DFT results

- HgMgSi$_2$P$_4$ (I$\bar{4}$), 300 K: DFT-r2SCAN frequency ω at which the normalized cumulative κ$_L$ reaches 50% 31 cm-1, frequency ω at which the normalized cumulative κ$_L$ reaches 90% 168 cm-1
- InPt$_2$Zr$_2$Sb (I$\bar{4}$2d), 300 K: DFT-r2SCAN frequency ω at which the normalized cumulative κ$_L$ reaches 50% 58 cm-1, frequency ω at which the normalized cumulative κ$_L$ reaches 90% 138 cm-1
- RuRhBaO$_6$ (P312), 600 K: DFT-r2SCAN frequency ω at which the normalized cumulative κ$_L$ reaches 50% 67 cm-1, frequency ω at which the normalized cumulative κ$_L$ reaches 90% 278 cm-1
- AuBaSeF (Cmme), 300 K: DFT-r2SCAN frequency ω at which the normalized cumulative κ$_L$ reaches 50% 27 cm-1, frequency ω at which the normalized cumulative κ$_L$ reaches 90% 111 cm-1
- Fe$_3$Sr$_2$O$_3$Se$_2$ (Pbam), 600 K: DFT-r2SCAN frequency ω at which the normalized cumulative κ$_L$ reaches 50% 59 cm-1, frequency ω at which the normalized cumulative κ$_L$ reaches 90% 230 cm-1
- TiZnCu$_2$S$_4$ (I$\bar{4}$2m), 300 K: DFT-r2SCAN frequency ω at which the normalized cumulative κ$_L$ reaches 50% 39 cm-1, frequency ω at which the normalized cumulative κ$_L$ reaches 90% 67 cm-1
- LSAO (SrLaAlO$_4$) (I4mm), 600 K: DFT-r2SCAN frequency ω at which the normalized cumulative κ$_L$ reaches 50% 77 cm-1, frequency ω at which the normalized cumulative κ$_L$ reaches 90% 452 cm-1
- Pb2HgO2I2 (C2/m), at 600 K: r2SCAN+rVV10 frequency ω at which the normalized cumulative κ$_L$ reaches 50% 34 cm-1, frequency ω at which the normalized cumulative κ$_L$ reaches 90% 95 cm-1
- D022 vanadium trialuminide, 300 K: DFT-r2SCAN frequency ω at which the normalized cumulative κ$_L$ reaches 50% 216 cm-1, frequency ω at which the normalized cumulative κ$_L$ reaches 90% 312 cm-1
- zinc(II) sulfide (ZnS) (P3m1), 600 K: DFT-r2SCAN frequency ω at which the normalized cumulative κ$_L$ reaches 50% 61 cm-1, frequency ω at which the normalized cumulative κ$_L$ reaches 90% 117 cm-1
- LaZnSbS (R-3m), at 300 K: r2SCAN+rVV10 frequency ω at which the normalized cumulative κ$_L$ reaches 50% 40 cm-1, frequency ω at which the normalized cumulative κ$_L$ reaches 90% 96 cm-1
- PdCoCuO$_4$ (Imma), 600 K: r2SCAN+U frequency ω at which the normalized cumulative κ$_L$ reaches 50% 68 cm-1, frequency ω at which the normalized cumulative κ$_L$ reaches 90% 233 cm-1
- MnGaAlSe4 (I-4), at 600 K: r2SCAN+rVV10 frequency ω at which the normalized cumulative κ$_L$ reaches 50% 37 cm-1, frequency ω at which the normalized cumulative κ$_L$ reaches 90% 84 cm-1
- NiS$_2$O$_6$F$_2$ (P$\bar{3}$), 300 K: r2SCAN+U+rVV10 frequency ω at which the normalized cumulative κ$_L$ reaches 50% 58 cm-1, frequency ω at which the normalized cumulative κ$_L$ reaches 90% 177 cm-1
- Sn$_5$O$_{10}$P$_2$ (P$\bar{1}$), 300 K: DFT-r2SCAN frequency ω at which the normalized cumulative κ$_L$ reaches 50% 26 cm-1, frequency ω at which the normalized cumulative κ$_L$ reaches 90% 158 cm-1
- copper(II) metaphosphate (CuP$_2$O$_6$) (C2/c), 300 K: DFT-r2SCAN frequency ω at which the normalized cumulative κ$_L$ reaches 50% 83 cm-1
- Cu2Sb-type manganese aluminum germanide, 300 K: DFT-r2SCAN frequency ω at which the normalized cumulative κ$_L$ reaches 50% 81 cm-1, frequency ω at which the normalized cumulative κ$_L$ reaches 90% 209 cm-1
- Y$_2$BaGeN$_4$ (Cmcm), 600 K: DFT-r2SCAN frequency ω at which the normalized cumulative κ$_L$ reaches 50% 66 cm-1, frequency ω at which the normalized cumulative κ$_L$ reaches 90% 253 cm-1
- lanthanum yttrium sulfide (LaYS$_3$) (Pnma), 300 K: DFT-r2SCAN frequency ω at which the normalized cumulative κ$_L$ reaches 50% 54 cm-1, frequency ω at which the normalized cumulative κ$_L$ reaches 90% 141 cm-1
- CaTaO2N (Pmc21), at 300 K: DFT-r2SCAN frequency ω at which the normalized cumulative κ$_L$ reaches 50% 68 cm-1, frequency ω at which the normalized cumulative κ$_L$ reaches 90% 359 cm-1
- half-Heusler BiNiY, 300 K: DFT-r2SCAN frequency ω at which the normalized cumulative κ$_L$ reaches 50% 67 cm-1, frequency ω at which the normalized cumulative κ$_L$ reaches 90% 97 cm-1
- Mo$_2$MgO$_4$ (Fd$\bar{3}$m), 300 K: r2SCAN+U frequency ω at which the normalized cumulative κ$_L$ reaches 50% 67 cm-1, frequency ω at which the normalized cumulative κ$_L$ reaches 90% 149 cm-1
- magnesium selenate (MgSeO$_4$) (Cmce), 300 K: DFT-r2SCAN frequency ω at which the normalized cumulative κ$_L$ reaches 50% 70 cm-1, frequency ω at which the normalized cumulative κ$_L$ reaches 90% 281 cm-1
- wurtzite-derived zinc silicon nitride, 600 K: DFT-r2SCAN frequency ω at which the normalized cumulative κ$_L$ reaches 50% 70 cm-1, frequency ω at which the normalized cumulative κ$_L$ reaches 90% 128 cm-1